Computed values

Formula & Symmetry & System & Method & Remark & Result \\
\hline
SrLaCuTe2S & Cmcm & - & r2SCAN and r2SCAN+rVV10 & - & highest polar longitudinal frequency 277 cm-1 \\
Bi$_2$Te$_3$ & Fmm2, no. 42 & - & HSE06+SOC & - & undoped Seebeck coefficient (300 K) -159 μV/K; undoped Seebeck coefficient (600 K) -84 μV/K; undoped Seebeck coefficient (900 K) -57 μV/K \\
VRuPtAu & Pmmm & - & DFT (PBEsol) & - & density of states within about 0.4 eV of the Fermi level 0.974 states/eV per atom; spin polarisation near the Fermi level 39.52 %; highest zone-centre vibration of the computed cell 240.3 cm⁻¹; largest spin moment on one atom 0.858 μB \\
rhombohedral RbPrSe$_2$(10-14)/orthorhombic Ca$_2$Si(100) heterostructure & - & - & r2SCAN+rVV10 with HSE06 band edges & 4f levels left out & valence offset (film less substrate) -2.28 eV; conduction offset (film less substrate) -0.446 eV \\
Co$_3$Fe(PO$_4$)$_4$ & Pm, no. 6 & - & r2SCAN+U and HSE06 & signs depend on the cell's orientation & piezoelectric stress coefficient (e31) -0.14 C/m²; piezoelectric stress coefficient (e32) 0.07 C/m²; piezoelectric stress coefficient (e33) 0.37 C/m²; piezoelectric stress coefficient (e35) 0.14 C/m² \\
SrAgIn$_6$ & P4/mmm, no. 123 & - & r2SCAN meta-GGA & - & interband ε2 (0.5 eV) 83; interband ε2 (0.75 eV) 43; interband ε2 (1 eV) 40; interband ε2 (1.25 eV) 31; interband ε2 (1.5 eV) 31; interband ε2 (2 eV) 23 \\
Zr$_2$IrCu & Pmc2$_1$, no. 26 & - & r2SCAN meta-GGA & - & nearest neighbours (Ir–Cu) 2.71 Å; nearest neighbours (Zr–Ir) 2.71 Å \\
Zr$_3$Si$_2$ & P4/mbm, no. 127 & - & r2SCAN meta-GGA & - & resistivity times mean free path along worst axis 15.4 ×10⁻¹⁶ Ω m² \\
KSrBP2O8 & Cc & - & r2SCAN shifted to the HSE06 gap & - & onset of direct absorption at 1 per μm 7.98 eV; theoretical onset above band gap 0.73 eV; onset of direct absorption at 10 per μm 8.97 eV; direct absorption at 589 nm 0.00 per μm; efficiency of an ideal solar cell 0.5 μm thick by direct absorption 0.0 % \\
Ba$_3$Sc$_2$O$_7$ & I4/mmm, no. 139 & - & r2SCAN meta-GGA & - & plasma frequency 1.59 eV; rms Fermi velocity 1.53 ×10⁵ m/s; resistivity times mean free path 32.0 ×10⁻¹⁶ Ω m²; lowest plasma frequency 1.28 eV; highest plasma frequency 1.72 eV; resistivity times mean free path along best axis 28.0 ×10⁻¹⁶ Ω m² \\
TaSe2 & P-6m2 & S substituting for Se (site 1 of 4), 1 in 24 & r2SCAN+D3(BJ) & - & density of states within about 0.4 eV of the Fermi level 0.635 states/eV per atom \\
KCuTe2 & P21/c & - & r2SCAN+rVV10 & - & volume 32.1 Å³ per atom \\
HfZrRh & P4/mmm, no. 123 & - & r2SCAN meta-GGA & - & volume 18.9 Å³ per atom \\
Mo6RbSe7 & No. 148 & - & r2SCAN meta-GGA & - & bulk modulus 34 GPa \\
Mn12O5F19 & P1 & - & HSE06 hybrid DFT & - & sizes of the largest moments within atomic spheres (Mn) 4.22 μB; sizes of the largest moments within atomic spheres (O) 0.11 μB \\
BaAgSe$_2$ & P4/mmm, no. 123 & - & r2SCAN+rVV10 & - & resistivity times mean free path along worst axis 664 ×10⁻¹⁶ Ω m² \\
4H-SiC & - & N$_\text{i}$ defect & DD-RSH-CAM & - & transition level above valence band (+2/+1) 0.29 eV; transition level below conduction band (+2/+1) 3.07 eV; transition level above valence band (+1/0) 1.08 eV; transition level below conduction band (+1/0) 2.28 eV; transition level above valence band (0/-1) 2.31 eV; transition level below conduction band (0/-1) 1.05 eV \\
Ba$_2$Sr$_2$Y$_2$Cu$_6$O$_{13}$ & Fmm2, no. 42 & - & r2SCAN+U & - & net magnetic moment 0.00 μB per atom \\
Rb$_2$NaTl$_3$Br$_6$ & C2/m, no. 12 & - & r2SCAN+rVV10 & - & electrons per atom (filled shells, Rb 4p) 6.0; band centre from the valence band top (filled shells, Rb 4p) -9.47 eV; electrons per atom (filled shells, Tl 6s) 1.9; band centre from the valence band top (filled shells, Tl 6s) -3.36 eV; electrons per atom (filled shells, Tl 6p) 0.8; electrons per atom (filled shells, Br 4p) 5.6 \\
La5Au3 & P63/mcm & - & r2SCAN meta-GGA & - & nearest neighbours (La–Au) 3.08 Å \\
YIrH3 & Cmcm & - & r2SCAN meta-GGA & - & unscreened plasma energy of free electrons 4.40 eV; least unscreened plasma energy over polarisations 0.71 eV; lowest plasmon 2.51 eV; width of clear window above plasmon 0.00 eV; sunlight absorbed by an opaque piece 53 % \\
Hg4MgSe4Te & Imm2 & - & r2SCAN+rVV10 & - & theoretical band gap 0.00 eV \\
HfZr$_3$ & Imm2, no. 44 & - & r2SCAN meta-GGA & - & mean interband ε2 from 800 to 2500 nm 41 \\
CrPd$_6$Bi & P4/mmm, no. 123 & - & r2SCAN+SOC & - & magnetic anisotropy constant 0.60 MJ/m³; magnetic anisotropy energy 0.48 meV per magnetic atom \\